Computed values

At the DFT (r2SCAN) level, Ba1 Co2 Ge2 [Fddd, no. 70] shows a stiffness coefficient c11 of 100 GPa, a stiffness coefficient c12 of 39.7 GPa, a stiffness coefficient c13 of 62.3 GPa, a stiffness coefficient c22 of 147 GPa, a stiffness coefficient c23 of 60.2 GPa and a stiffness coefficient c33 of 125 GPa. At the DFT (r2SCAN) level, Y3Au3Zn8 [C2/m] shows a stiffness coefficient c46 of -11.6 GPa. At the DFT (r2SCAN) level, Co1 La3 S7 Si1 [P6₃, no. 173] shows a stiffness coefficient c11 of 109 GPa, a stiffness coefficient c12 of 43.4 GPa, a stiffness coefficient c13 of 49.3 GPa, a stiffness coefficient c33 of 103 GPa and a stiffness coefficient c44 of 37.2 GPa. According to DFT (r2SCAN), Co3 Si1 U2 [P6₃/mmc, no. 194] has a stiffness coefficient c11 of 299 GPa, a stiffness coefficient c12 of 99.1 GPa, a stiffness coefficient c13 of 124 GPa, a stiffness coefficient c33 of 396 GPa and a stiffness coefficient c44 of 61.8 GPa. According to r²SCAN+rVV10, Nb3 S2 Te4 [C2/m, no. 12] has a stiffness coefficient c11 of 42.2 GPa, a stiffness coefficient c12 of 20.8 GPa, a stiffness coefficient c13 of 19.4 GPa, a stiffness coefficient c22 of 97.6 GPa, a stiffness coefficient c23 of 22.3 GPa and a stiffness coefficient c33 of 115 GPa. At the DFT (r2SCAN) level, Pt1 Te1 [Cmcm, no. 63] shows a stiffness coefficient c11 of 236 GPa, a stiffness coefficient c12 of 53.9 GPa, a stiffness coefficient c13 of 73.1 GPa, a stiffness coefficient c22 of 107 GPa, a stiffness coefficient c23 of 86.7 GPa and a stiffness coefficient c33 of 118 GPa. At the r²SCAN+rVV10 level, Pd1 Rb2 Se2 [Immm, no. 71] shows a stiffness coefficient c11 of 87.5 GPa, a stiffness coefficient c12 of 23.8 GPa, a stiffness coefficient c13 of 14.8 GPa, a stiffness coefficient c22 of 48.9 GPa, a stiffness coefficient c23 of 18.6 GPa and a stiffness coefficient c33 of 52.7 GPa. According to r²SCAN+rVV10 and r²SCAN, defect chalcopyrite HgIn2Te4 [I-4] has a stiffness coefficient c11 of 40.4 GPa, a stiffness coefficient c12 of 22.1 GPa, a stiffness coefficient c13 of 23.8 GPa, a stiffness coefficient c33 of 41.6 GPa, a stiffness coefficient c44 of 21.1 GPa and a stiffness coefficient c66 of 20.7 GPa. According to DFT (r2SCAN), Ag3 Pd2 Sr1 [P6/mmm, no. 191] has a stiffness coefficient c11 of 128 GPa, a stiffness coefficient c12 of 63.0 GPa, a stiffness coefficient c13 of 64.5 GPa, a stiffness coefficient c33 of 171 GPa and a stiffness coefficient c44 of 38.5 GPa. At the DFT (r2SCAN) level, LaSe2F [P-1] shows a stiffness coefficient c44 of 10.3 GPa, a stiffness coefficient c55 of 22.8 GPa, a stiffness coefficient c66 of 18.7 GPa, a stiffness coefficient c14 of 2.1 GPa, a stiffness coefficient c15 of -9.9 GPa and a stiffness coefficient c16 of -0.8 GPa. At the DFT (r2SCAN) level, F2 O9 Pb2 Ti4 [C2/m, no. 12] shows a stiffness coefficient c46 of 3.7 GPa. According to DFT (r2SCAN), Rh3 Si2 [P3̄m1, no. 164] has a stiffness coefficient c11 of 373 GPa, a stiffness coefficient c12 of 164 GPa, a stiffness coefficient c13 of 173 GPa, a stiffness coefficient c33 of 284 GPa, a stiffness coefficient c44 of 121 GPa and a stiffness coefficient c14 of -29.9 GPa. At the r²SCAN+U level, LiMn4O8 [P212121] shows a stiffness coefficient c11 of 183 GPa, a stiffness coefficient c12 of 99.2 GPa, a stiffness coefficient c13 of 81.3 GPa, a stiffness coefficient c22 of 184 GPa, a stiffness coefficient c23 of 82.4 GPa and a stiffness coefficient c33 of 187 GPa. At the DFT (r2SCAN) level, N1 O2 Ti6 [Pnnm, no. 58] shows a stiffness coefficient c11 of 390 GPa, a stiffness coefficient c12 of 105 GPa, a stiffness coefficient c13 of 106 GPa, a stiffness coefficient c22 of 388 GPa, a stiffness coefficient c23 of 99.2 GPa and a stiffness coefficient c33 of 391 GPa. According to DFT (r2SCAN), Al6 Sc5 Y1 [Immm, no. 71] has a stiffness coefficient c44 of 91.0 GPa, a stiffness coefficient c55 of 11.3 GPa and a stiffness coefficient c66 of 92.2 GPa. According to DFT (r2SCAN), C1 Fe1 Ge2 Mn1 Y2 [Cm, no. 8] has a stiffness coefficient c11 of 195 GPa, a stiffness coefficient c12 of 50.6 GPa, a stiffness coefficient c13 of 31.2 GPa, a stiffness coefficient c22 of 187 GPa, a stiffness coefficient c23 of 92.4 GPa and a stiffness coefficient c33 of 159 GPa. According to DFT (r2SCAN), Han blue [P4/ncc, no. 130] has a stiffness coefficient c11 of 168 GPa, a stiffness coefficient c12 of 104 GPa, a stiffness coefficient c13 of 63.0 GPa, a stiffness coefficient c33 of 99.4 GPa, a stiffness coefficient c44 of 20.5 GPa and a stiffness coefficient c66 of 51.6 GPa. At the DFT (r2SCAN) level, beryllium monosulfide [P4₂/mnm, no. 136] shows a stiffness coefficient c11 of 136 GPa, a stiffness coefficient c12 of 67.0 GPa, a stiffness coefficient c13 of 51.8 GPa, a stiffness coefficient c33 of 201 GPa, a stiffness coefficient c44 of 57.3 GPa and a stiffness coefficient c66 of 39.8 GPa. At the DFT (r2SCAN) level, SrPdGe3 [I4mm] shows a stiffness coefficient c11 of 109 GPa, a stiffness coefficient c12 of 63.7 GPa, a stiffness coefficient c13 of 63.9 GPa, a stiffness coefficient c33 of 120 GPa, a stiffness coefficient c44 of 38.2 GPa and a stiffness coefficient c66 of 32.4 GPa. At the r²SCAN+U level, BaCo2V2O8 [I41/acd] shows a stiffness coefficient c11 of 154 GPa, a stiffness coefficient c12 of 81.1 GPa, a stiffness coefficient c13 of 64.3 GPa, a stiffness coefficient c33 of 150 GPa, a stiffness coefficient c44 of 53.3 GPa and a stiffness coefficient c66 of 50.6 GPa. According to DFT (r2SCAN), Ni2 S1 Y8 [C2/m, no. 12] has a stiffness coefficient c46 of -5.5 GPa. According to DFT (r2SCAN), Bi1 F6 Ru1 [R3̄, no. 148] has a stiffness coefficient c11 of 34.6 GPa, a stiffness coefficient c12 of 4.5 GPa, a stiffness coefficient c13 of 21.9 GPa, a stiffness coefficient c33 of 53.4 GPa, a stiffness coefficient c44 of 31.1 GPa and a stiffness coefficient c14 of -14.6 GPa. According to DFT (r2SCAN), RhVO4 [Pnc2] has a stiffness coefficient c11 of 439 GPa, a stiffness coefficient c12 of 184 GPa, a stiffness coefficient c13 of 173 GPa, a stiffness coefficient c22 of 273 GPa, a stiffness coefficient c23 of 158 GPa and a stiffness coefficient c33 of 277 GPa. According to r²SCAN+rVV10, cinnabar mercury(II) telluride has a stiffness coefficient c11 of 43.4 GPa, a stiffness coefficient c12 of 11.9 GPa, a stiffness coefficient c13 of 20.6 GPa, a stiffness coefficient c33 of 51.0 GPa, a stiffness coefficient c44 of 19.0 GPa and a stiffness coefficient c14 of 10.0 GPa. According to DFT (r2SCAN), Pt3 Rh3 Ta2 [Pmmm, no. 47] has a stiffness coefficient c11 of 433 GPa, a stiffness coefficient c12 of 217 GPa, a stiffness coefficient c13 of 217 GPa, a stiffness coefficient c22 of 432 GPa, a stiffness coefficient c23 of 218 GPa and a stiffness coefficient c33 of 429 GPa. At the r²SCAN+rVV10 level, Ba1 Pd1 Te3 Zr1 [P2₁/m, no. 11] shows a stiffness coefficient c46 of 0.7 GPa. According to r²SCAN+U, Mg2 Nb2 O8 V1 [C2/c, no. 15] has a stiffness coefficient c46 of 4.3 GPa. At the DFT (r2SCAN) level, FeB-type EuCu shows a stiffness coefficient c11 of 56.3 GPa, a stiffness coefficient c12 of 29.0 GPa, a stiffness coefficient c13 of 25.4 GPa, a stiffness coefficient c22 of 66.8 GPa, a stiffness coefficient c23 of 30.0 GPa and a stiffness coefficient c33 of 50.8 GPa. At the DFT (r2SCAN) level, Heusler Co₂MnSi [Fm3̄m, no. 225] shows a stiffness coefficient c11 of 354 GPa, a stiffness coefficient c12 of 180 GPa and a stiffness coefficient c44 of 168 GPa. At the DFT (r2SCAN) level, Nd3 O7 Os1 [Cmcm, no. 63] shows a stiffness coefficient c11 of 284 GPa, a stiffness coefficient c12 of 110 GPa, a stiffness coefficient c13 of 124 GPa, a stiffness coefficient c22 of 184 GPa, a stiffness coefficient c23 of 50.6 GPa and a stiffness coefficient c33 of 288 GPa. At the DFT (r2SCAN) level, PdAu6Zn5 [Cmmm] shows a stiffness coefficient c44 of 32.0 GPa, a stiffness coefficient c55 of 54.3 GPa and a stiffness coefficient c66 of 12.8 GPa. According to DFT (r2SCAN), Al7 Ca3 Ni4 [C2/m, no. 12] has a stiffness coefficient c11 of 140 GPa, a stiffness coefficient c12 of 56.5 GPa, a stiffness coefficient c13 of 45.3 GPa, a stiffness coefficient c22 of 158 GPa, a stiffness coefficient c23 of 61.0 GPa and a stiffness coefficient c33 of 140 GPa.